formula; symmetry; system; theory; result; expt.
AgMn3O8; C2/m; -; r2SCAN+U; "convex hull distance ΔE_hull 238 meV/atom; density of states at the Fermi level 0.16 per eV per atom; bare electronic specific heat coefficient γ 4.6 mJ/(mol K²); volumetric mass density 4.44 g/cm3"; -
SnPdTe3S; Cm; -; PBEsol+DMFT; γel 5.928 mJ/(mol K²); -
Y2Ni5B4; C2/m; -; DFT-r2SCAN; "convex hull distance ΔE_hull 28 meV/atom; cohesive energy of the solid 5.65 eV atom⁻¹; density of states at the Fermi level 0.45 per eV per atom; bare electronic specific heat coefficient γ 11.7 mJ/(mol K²); volumetric mass density 6.59 g/cm3"; -
Ca2Rh5InSi2; P4/mbm; -; DFT-r2SCAN; "convex hull distance ΔE_hull 0.0 meV/atom; cohesive energy of the solid 5.16 eV atom⁻¹; density of states at the Fermi level 0.35 per eV per atom; bare electronic specific heat coefficient γ 8.2 mJ/(mol K²); volumetric mass density 7.69 g/cm3"; -
MgTi5S10; P-1; -; DFT-r2SCAN; "convex hull distance ΔE_hull 2 meV/atom; cohesive energy of the solid 4.99 eV atom⁻¹; density of states at the Fermi level 0.46 per eV per atom; bare electronic specific heat coefficient γ 17.4 mJ/(mol K²); volumetric mass density 3.11 g/cm3"; -
Hf6FeNi; Fmmm; -; PBEsol+DMFT; γel 22.008 mJ/(mol K²); -
TiPtS2Se2; P3m1; ε_[1-100] = -3%, uniaxial; PBEsol+DMFT; γel 0.684 mJ/(mol K²); -
W4AgRhAl6; P-3m1; -; PBEsol+DMFT; γel 12.01 mJ/(mol K²); -
CdCl2-type CdBr2; -; -; r2SCAN+rVV10; "S_vib(50 K) 25.5 J/(mol K); S_vib(100 K) 60.9 J/(mol K); S_vib(200 K) 107.4 J/(mol K); S_vib(298 K) 136.2 J/(mol K); S_vib(600 K) 187.8 J/(mol K); S_vib(1000 K) 225.9 J/(mol K)"; standard entropy 134 J/(mol K) (298 K)
Zr2N; P4_2/mnm; -; a learned potential, harmonic, on a structure that the potential relaxed and DFT didn't; "MLIP ratio of the top to the bottom of the first phonon gap (1 if gapless) 1.58; EZP (ML potential) 54.4 meV/atom; vibrational entropy at 298 K from a machine-learning potential 67.5 J/(mol K)"; -
Mg2Ir2Al; Immm; -; DFT-r2SCAN; "convex hull distance ΔE_hull 115 meV/atom; cohesive energy of the solid 4.81 eV atom⁻¹; density of states at the Fermi level 0.34 per eV per atom; bare electronic specific heat coefficient γ 4.00 mJ/(mol K²); volumetric mass density 9.10 g/cm3; ΔEf with SOC -0.546 eV atom⁻¹"; -
Am4O4S3; Amm2; -; DFT-r2SCAN; "convex hull distance ΔE_hull 25 meV/atom; cohesive energy of the solid 5.31 eV atom⁻¹; density of states at the Fermi level 0.39 per eV per atom; bare electronic specific heat coefficient γ 10.2 mJ/(mol K²); volumetric mass density 9.41 g/cm3; ΔEf with SOC -2.710 eV atom⁻¹"; -
Au; P-3c1; -; r2SCAN, harmonic; "upper-to-lower edge frequency ratio of the lowest phonon band gap (r2SCAN, 1 if no gap) 1; zero-point energy EZP from r2SCAN phonons 15.5 meV/atom; r²SCAN-calculated S_vib at 298 K 50.4 J/(mol K)"; Au (Fm-3m): standard entropy 11.4 cal/(mol K) (298 K, third-law calorimetry)
CaRh2B2; I4/mmm; -; DFT-r2SCAN; "convex hull distance ΔE_hull 65 meV/atom; cohesive energy of the solid 5.70 eV atom⁻¹; density of states at the Fermi level 0.09 per eV per atom; bare electronic specific heat coefficient γ 1.05 mJ/(mol K²); volumetric mass density 6.07 g/cm3"; -
VRh6Pd; P4/mmm; -; DFT-r2SCAN; "convex hull distance ΔE_hull 27 meV/atom; cohesive energy of the solid 5.37 eV atom⁻¹; density of states at the Fermi level 0.95 per eV per atom; bare electronic specific heat coefficient γ 17.92 mJ/(mol K²); volumetric mass density 11.72 g/cm3"; -
rock-salt HfN; Fm-3m; -; Eliashberg theory (on r2SCAN's linear response, with PBEsol's spin-orbit correction); "linear specific heat coefficient γel (r2SCAN, incl. any SOC correction) 2.75 mJ/(mol K²); Tc (anisotropic Eliashberg, r2SCAN, any SOC correction included) 14.0 K; electron-phonon interaction constant λ 0.97; isotropic Migdal–Eliashberg critical temperature 13.3 K; relative width of the superconducting gap distribution on the Fermi surface in r2SCAN, with any spin-orbit coupling correction 49 %; defect-free London length λL 30 nm"; Sommerfeld coefficient 2.72 mJ/(mol K²) (B1, low-temperature specific heat), superconducting temperature 6.92 K (rocksalt)